| crystal | symmetry | system | method | result |
|---|---|---|---|---|
| Sr2Ni2Au | Immm, no. 71 | - | r²SCAN | absorption of a small sphere in water (400 to 700 nm) 19 μm²/μm³; absorption of a small sphere in water (700 to 1350 nm) 6.7 μm²/μm³ |
| Si3GeTe4I4 | P1, no. 1 | -1.5% (010) biaxial strain | PET-OMat-S+D3(BJ) (machine-learned potential) | lowest optical phonon at the zone centre (negative if imaginary) 33.54 cm⁻¹ |